DFT results

With r2SCAN, we obtain for B1 O9 Sm3 W1 in P63 a distance to the next valence band of 0.00 eV.
Calculations on Ag2 Br4 Zn1 in I-42m with r2SCAN+rVV10 yield a distance to the next valence band of 0.00 eV.
With r2SCAN, we obtain for silicon(IV) oxide in Pmmn a distance to the next valence band of 0.00 eV.
With r2SCAN+rVV10, we obtain for Ga1 La1 S4 Sr1 in P21/m a distance to the next valence band of 0.29 eV.
Calculations on C16H18O2 in Fdd2 with r2SCAN+rVV10 yield a distance to the next valence band of 0.00 eV.
Calculations on Ra2CdAs2 in Cmc21 with r2SCAN+rVV10 yield a distance to the next valence band of 0.11 eV.
With r2SCAN, we obtain for thallous dihydrogen phosphate in P-1 a distance to the next valence band of 0.00 eV.
With r2SCAN+rVV10, we obtain for C4H2N3O4Rb in P21/c a distance to the next valence band of 0.00 eV.
Calculations on Ag2 Cl8 Cs1 Nb1 in P-1 with r2SCAN+rVV10 yield a distance to the next valence band of 0.76 eV.
With r2SCAN, we obtain for Ga1 O12 P3 Zr2 in R-3c a distance to the next valence band of 0.00 eV.
With r2SCAN, we obtain for Mg1 N6 Re2 Sr3 in P-3m1 a distance to the next valence band of 0.61 eV.
Calculations on Cl6 Fr2 Na1 Tl1 in Fm-3m with r2SCAN+rVV10 yield a distance to the next valence band of 0.00 eV.
With r2SCAN+rVV10, we obtain for C18H14Cl2N2O2 in P-1 a distance to the next valence band of 0.01 eV.
With r2SCAN+rVV10, we obtain for C7H12ClNO3S in P-1 a distance to the next valence band of 0.00 eV.
Calculations on Br1 Fr1 I2 Pb1 in P4/mmm with r2SCAN+rVV10 yield a distance to the next valence band of 1.10 eV.
With r2SCAN, we obtain for strontium nitride fluoride in Fd-3m a distance to the next valence band of 0.00 eV.